We ran r2SCAN+rVV10 on monoclinic Rb2CeAg2Se4 (space group C2/m) and found that its number of electrons in occupied 4p states per Rb atom is 6.0, its occupied Rb 4p band center relative to the valence band maximum is -11.04 eV, its number of electrons in occupied 4d states per Ag atom is 9.8, its occupied Ag 4d band center relative to the valence band maximum is -3.78 eV, its number of electrons in occupied 5d states per Ce atom is 2.1 and its number of electrons in occupied 4f states per Ce atom is 1.1.
We ran r²SCAN on monoclinic Ti5S2 (space group C2/c) and found that its number of electrons in occupied 3d states per Ti atom is 3.1, its band center ε_3d − E_F of occupied Ti states is -1.62 eV, its number of electrons in occupied 3p states per S atom is 4.5 and its band center ε_3p − E_F of occupied S states is -6.29 eV.
We ran r²SCAN on Sr2Fe3O3Se2 (space group Pbam) and found that its number of electrons in occupied 3d states per Fe atom is 6.3, its occupied Fe 3d band center relative to the valence band maximum is -3.15 eV, its number of electrons in occupied 2p states per O atom is 5.3, its occupied O 2p band center relative to the valence band maximum is -4.56 eV, its number of electrons in occupied 4p states per Se atom is 5.2 and its occupied Se 4p band center relative to the valence band maximum is -3.46 eV.
When tetragonal LaScB12 (space group P4/mmm) is calculated with r²SCAN, the number of electrons in occupied 5d states per La atom is 1.6, the band center ε_5d − E_F of occupied La states is -5.05 eV, the number of electrons in occupied 4f states per La atom is 0.3, the band center ε_4f − E_F of occupied La states is -2.82 eV, the number of electrons in occupied 3d states per Sc atom is 1.5 and the band center ε_3d − E_F of occupied Sc states is -2.71 eV.
We ran r2SCAN+rVV10 on tetragonal KPbAcCl6 (space group P42nm) and found that its number of electrons in occupied 3p states per K atom is 6.0, its occupied K 3p band center relative to the valence band maximum is -11.19 eV, its number of electrons in occupied 6s states per Pb atom is 2.0, its occupied Pb 6s band center relative to the valence band maximum is -5.47 eV, its number of electrons in occupied 6p states per Pb atom is 1.2 and its number of electrons in occupied 6d states per Ac atom is 1.5.
We ran r²SCAN on tetragonal Mg3Au2 (space group I4/mmm) and found that its number of electrons in occupied 5d states per Au atom is 9.8 and its band center ε_5d − E_F of occupied Au states is -5.13 eV.
When orthorhombic Y5IrPd2 (space group Pbam) is calculated with r²SCAN, the number of electrons in occupied 4d states per Y atom is 2.0, the band center ε_4d − E_F of occupied Y states is -2.17 eV, the number of electrons in occupied 5d states per Ir atom is 8.1, the band center ε_5d − E_F of occupied Ir states is -3.11 eV, the number of electrons in occupied 4d states per Pd atom is 9.3 and the band center ε_4d − E_F of occupied Pd states is -3.43 eV.
We ran r²SCAN on trigonal Rb3LuSb2O6 (space group P-3m1) and found that its number of electrons in occupied 4p states per Rb atom is 5.9, its occupied Rb 4p band center relative to the valence band maximum is -9.80 eV, its number of electrons in occupied 5d states per Lu atom is 1.3, its occupied Lu 5d band center relative to the valence band maximum is -2.85 eV, its number of electrons in occupied 4f states per Lu atom is 14 and its occupied Lu 4f band center relative to the valence band maximum is -2.28 eV.